First-principles data

Task: estimate the rev-vdW-DF2 result for BiSbSe4 (P-1, triclinic).
Answer: conventional cell volume 346.7 Å³ and number of atoms in the cell 12

Task: estimate the HSE06 result for GaVO4 (Cmmm).
Answer: unit cell volume (12 atoms) 117.1 Å³

Q: What does MACE-MPA-0 (machine-learned potential) give for MgLa2GeO6 (P4/mmm, tetragonal)?
A: The volume of the conventional unit cell is 119.3 Å³ and the number of formula units Z is 1.

Q: What does PBE give for BiMnO3 (R3) (remark: not the ground state)?
A: The unit-cell volume (hexagonal axes) is 376.9 Å³, the number of formula units Z is 6 and the volume per atom is 12.56 Å³.

Task: estimate the r²SCAN result for Mn2CoPtN (P4/mmm, tetragonal).
Answer: unit cell volume (5 atoms) 60.00 Å³

Task: estimate the PBEsol result for B33 ZrPt.
Answer: cell volume 149.5 Å³ and number of atoms in the cell 8

Task: estimate the PBE result for LuHBr2 (P63/mmc, hexagonal).
Answer: cell volume 196.9 Å³, number of atoms in the cell 8 and volume per atom 24.61 Å³

Task: estimate the r²SCAN result for γ-Nb4N3 (I4/mmm).
Answer: volume of the conventional unit cell 166.5 Å³, number of atoms in the cell 14 and volume per atom 11.89 Å³

Task: estimate the PBE result for KZnSb (P63/mmc, hexagonal).
Answer: cell volume 194.2 Å³ and number of formula units Z 2

Task: estimate the r2SCAN-L result for CsBrF2 (R-3m, rhombohedral).
Answer: cell volume V (hexagonal axes, 12 atoms) 369.2 Å³ and volume per atom 30.76 Å³

Task: estimate the PET-OMat-S+D3(BJ) (machine-learned potential) result for Li3BrICl (Cc, monoclinic).
Answer: unit cell volume (Z = 4) 585.9 Å³

Task: estimate the r²SCAN result for Mo2RhCu5 (Amm2, orthorhombic).
Answer: volume of the unit cell (16 atoms) 206.9 Å³

Task: estimate the PET-MAD-S 1.6 (machine-learned potential) result for SrLa3Te4 (Cmmm, orthorhombic).
Answer: unit cell volume 550.3 Å³ and number of formula units Z 2

Task: estimate the r²SCAN result for SrIr5Zn7 (Imm2).
Answer: unit-cell volume 414.2 Å³ and number of atoms in the cell 26

Task: estimate the HSE06 result for SrLa2Co2ThO8 (P4/mmm, tetragonal).
Answer: volume of the conventional unit cell (Z = 1) 198.9 Å³

Task: estimate the r²SCAN result for LiScS2 (P2/m, monoclinic).
Answer: unit cell volume 357.0 Å³, number of atoms in the cell 20 and volume per atom 17.85 Å³

Task: estimate the revPBE+D3 result for kagome Fe3Sn2.
Answer: unit-cell volume (hexagonal axes) 462.9 Å³, number of formula units Z 6 and volume per atom 15.43 Å³

Q: What does PBEsol give for IrPt (P4/mmm)?
A: The unit-cell volume is 29.02 Å³ and the number of formula units Z is 1.

Task: estimate the PET-OMat-S (machine-learned potential) result for KRbCd2Ir2Cl12 (C2, monoclinic).
Answer: volume of the conventional unit cell 1085 Å³, number of formula units Z 2 and volume per atom 30.14 Å³

Task: estimate the PET-OMAD-S (machine-learned potential) result for NbH (Cccm).
Answer: cell volume 81.31 Å³ and number of formula units Z 4

Task: estimate the rVV10 result for Be3Al2Si6O18 (P6/mcc).
Answer: unit cell volume 697.7 Å³ and number of atoms in the cell 58

Task: estimate the MEAM (force field) result for Pt3Cu4 (R3m, rhombohedral).
Answer: volume of the unit cell (hexagonal axes, 21 atoms) 284.4 Å³ and volume per atom 13.54 Å³

Task: estimate the PBE result for Zn2Si2C3 (R3m, rhombohedral).
Answer: unit cell volume (hexagonal axes) 240.8 Å³ and number of formula units Z 3

Task: estimate the MACE-MPA-0 (machine-learned potential) result for FeCoNi (P3m1, trigonal).
Answer: volume of the conventional unit cell (3 atoms) 34.02 Å³

Q: What does r2SCAN+rVV10 give for Cs2HfS4 (Pbca, orthorhombic)?
A: The unit cell volume is 1668 Å³ and the number of formula units Z is 8.

Q: What does EAM (force field) give for Ag (Fm-3m, cubic)?
A: The volume of the conventional unit cell (4 atoms) is 68.41 Å³.

Q: What does r²SCAN give for A15 Cr3Rh?
A: The unit-cell volume (8 atoms) is 96.46 Å³.

Task: estimate the r2SCAN+rVV10 result for Rb2LiPO4 (Cmc21).
Answer: volume of the conventional unit cell (32 atoms) 486.4 Å³ and volume per atom 15.20 Å³

Q: What does r²SCAN give for double perovskite LiLa2TaO6?
A: The unit-cell volume (20 atoms) is 258.6 Å³ and the volume per atom is 12.93 Å³.

Q: What does r2SCAN+rVV10 give for C19H15BINO2 (P-1)?
A: The conventional cell volume is 813.5 Å³, the number of atoms in the cell is 78 and the volume per atom is 10.43 Å³.

Q: What does HISS give for Cd2Pb2PSb3 (C2, monoclinic)?
A: The unit cell volume is 530.0 Å³ and the number of atoms in the cell is 16.

Q: What does rev-vdW-DF2 give for 2H-WS2?
A: The unit-cell volume (Z = 2) is 107.9 Å³ and the volume per atom is 17.98 Å³.